Formula  Space group  Functional  Result
EuAl4S7  Pmn21  r²SCAN  electrons per atom (filled shells, Eu 5d) 1.0; electrons per atom (filled shells, Eu 4f) 7.0; band centre from the valence band top (filled shells, Eu 4f) -0.04 eV; electrons per atom (filled shells, Al 3p) 1.6; electrons per atom (filled shells, S 3p) 4.8; band centre from the valence band top (filled shells, S 3p) -4.17 eV
Sb2Te3  C2/m  r2SCAN+rVV10  electrons per atom (filled shells, Sb 5s) 1.9; band centre from the valence band top (filled shells, Sb 5s) -9.11 eV; electrons per atom (filled shells, Sb 5p) 2.8; electrons per atom (filled shells, Te 5s) 1.9; band centre from the valence band top (filled shells, Te 5s) -11.18 eV; electrons per atom (filled shells, Te 5p) 4.2
RbCuPdS5  P21/m  r²SCAN  electrons per atom (filled shells, S 3p) 4.4; band centre from the valence band top (filled shells, S 3p) -3.95 eV
Pt15AlSn4  P4/mmm  r²SCAN  electrons per atom (filled shells, Sn 5p) 2.5; band centre from the Fermi level (filled shells, Sn 5p) -5.46 eV
Na2TiCl4  Pbam  r2SCAN+U  electrons per atom (filled shells, Ti 3d) 2.6; band centre from the valence band top (filled shells, Ti 3d) -1.24 eV; electrons per atom (filled shells, Cl 3p) 5.7; band centre from the valence band top (filled shells, Cl 3p) -4.22 eV
TiNbMoGa  P4mm  r²SCAN  electrons per atom (filled shells, Ti 3d) 2.8; band centre from the Fermi level (filled shells, Ti 3d) -1.78 eV; electrons per atom (filled shells, Nb 4d) 4.2; band centre from the Fermi level (filled shells, Nb 4d) -2.21 eV; electrons per atom (filled shells, Mo 4d) 5.3; band centre from the Fermi level (filled shells, Mo 4d) -2.09 eV
C13H13N5O6  P-1  r2SCAN+rVV10  electrons per atom (filled shells, N 2p) 2.9; band centre from the valence band top (filled shells, N 2p) -6.59 eV
Pd14GaSn  P4/mmm  r²SCAN  electrons per atom (filled shells, Pd 4d) 9.3; band centre from the Fermi level (filled shells, Pd 4d) -2.56 eV; electrons per atom (filled shells, Ga 4s) 1.2; band centre from the Fermi level (filled shells, Ga 4s) -6.92 eV; electrons per atom (filled shells, Ga 4p) 2.0; band centre from the Fermi level (filled shells, Ga 4p) -3.88 eV